First-principles data

AuIrSe2 in R-3m; r2SCAN; unit cell volume (hexagonal axes, Z = 3): 266.9 Å³
AuVF6 in R-3; HSE12; cell volume V (hexagonal axes): 394.9 Å³; number of formula units Z: 3
Y4O5 in C2; r²SCAN+rVV10; unit cell volume (72 atoms): 1202 Å³
La2ZnGe3 in Pmm2; r2SCAN; cell volume V: 139.6 Å³; number of atoms in the cell: 6; volume per atom: 23.27 Å³
Hf3TiAl2C2 in P3m1; r2SCAN; volume of the unit cell: 126.9 Å³; number of formula units Z: 1
Pr4Mg4H in P4/mmm; r2SCAN; unit cell volume: 239.8 Å³; number of formula units Z: 1
L21 HfPd2Al; PBEsol; cell volume V (Z = 4): 255.8 Å³; volume per atom: 15.98 Å³
N-phase sodium niobate; PBEsol; cell volume (hexagonal axes, Z = 6): 357.6 Å³
alpha-nickel(II) sulfide; PBE; unit cell volume: 53.53 Å³; number of atoms in the cell: 4
RuNiAl2 in P4/mmm; PET-OMat-S (machine-learned potential); unit-cell volume: 51.12 Å³; number of formula units Z: 1
Pt2Ge in I4/mmm; SevenNet-l3i5 (machine-learned potential); unit cell volume (6 atoms): 104.4 Å³
Ti4CuNiAl6 in P-3m1; HISS (remark: doubtful); conventional cell volume (Z = 1): 178.6 Å³; volume per atom: 14.88 Å³